## potassium lead tin oxide (K2PbSnO3) [P21, #4]
PBEsol results
magnetic moment per formula unit: 0.00 μB

## barium nickel oxide (BaNi4O8) [R-3m, #166]
AM05 results
remark: other calculations of this phase find no net moment
net magnetic moment: 1.86 μB per formula unit

## AgZn2BO4 [I-42m, #121]
r2SCAN results
total spin moment: 0.00 μB per formula unit

## LaCo2GeN [Cmcm, #63]
r2SCAN results
magnetic moment per formula unit: 0.00 μB

## Rb4Co3F12 [C2/m]
r²SCAN+U results
remark: the magnetic order is undecided
total magnetic moment: 5.00 μB/formula unit

## Pb2TeI2 [R-3m, #166]
rev-vdW-DF2 results
total magnetization per formula unit: 0.00 μB

## calcium manganese fluoride (CaMnF6) [Fm-3m, #225]
HSE06 results
remark: other calculations of this phase find no net moment
magnetic moment: 3.00 μB per formula unit

## AuMnSb [P4/nmm]
LDA results
remark: another spin order may be lower
total magnetization per formula unit: 3.27 μB

## intermetallic MnNiSn4 [I422, #97]
revTPSS results
remark: another spin order may be lower
total moment μ_tot: 2.69 μB per formula unit

## spinel NiCr2O4 [Fd-3m, #227]
revPBE+D3 results
remark: D3 may have made this false
magnetic moment: 4.00 μB per formula unit

## lithium indium hydride (LiInH4) [I41/a, #88]
r2SCAN results
magnetic moment: 0.00 μB per formula unit

## KSbTe2 [C2/c, #15]
r²SCANh results
net magnetic moment: 0.00 μB/formula unit